compound	symmetry	theory	result
La-Ir-Zn compound La2IrZn2	C2/m, #12	r2SCAN	average partial charge on lanthanum by Bader partitioning 1.30 e; average partial charge on iridium by Bader partitioning -1.63 e; average partial charge on zinc by Bader partitioning -0.49 e
NaBa4Pu3O12	C2/m	r2SCAN+U	average partial charge on sodium by Bader partitioning 0.88 e; average partial charge on barium by Bader partitioning 1.60 e; average partial charge on plutonium by Bader partitioning 2.52 e; average partial charge on oxygen by Bader partitioning -1.24 e
Pd-Sn-Bi compound Pd5SnBi	P4/mmm, #123	r2SCAN	average partial charge on palladium by Bader partitioning -0.28 e; average partial charge on tin by Bader partitioning 0.78 e; average partial charge on bismuth by Bader partitioning 0.62 e
C5H6AgClN4O6	P-1	r2SCAN+rVV10	average partial charge on silver by Bader partitioning 0.64 e; average partial charge on carbon by Bader partitioning 0.91 e; average partial charge on oxygen by Bader partitioning -1.11 e; average partial charge on nitrogen by Bader partitioning -1.07 e; average partial charge on hydrogen by Bader partitioning 0.41 e; average partial charge on chlorine by Bader partitioning 3.30 e
Y-Ir-Sn compound Y4Ir7Sn6	Im-3m, #229	r2SCAN	average partial charge on yttrium by Bader partitioning 1.78 e; average partial charge on iridium by Bader partitioning -1.22 e; average partial charge on tin by Bader partitioning 0.23 e
lithium magnesium ruthenium hydride (LiMg2RuH7)	P6_3/mmc, #194	r2SCAN	average partial charge on lithium by Bader partitioning 0.90 e; average partial charge on magnesium by Bader partitioning 1.69 e; average partial charge on ruthenium by Bader partitioning -0.37 e; average partial charge on hydrogen by Bader partitioning -0.56 e
CaRh2GaGe	P4/nmm	r2SCAN	average partial charge on calcium by Bader partitioning 1.44 e; average partial charge on rhodium by Bader partitioning -0.89 e; average partial charge on gallium by Bader partitioning 0.30 e; average partial charge on germanium by Bader partitioning 0.05 e
Mo2WTe4S2	P3m1, #156	r2SCAN+rVV10	average partial charge on tungsten by Bader partitioning 1.51 e; average partial charge on molybdenum by Bader partitioning 0.63 e; average partial charge on tellurium by Bader partitioning -0.30 e; average partial charge on sulfur by Bader partitioning -0.78 e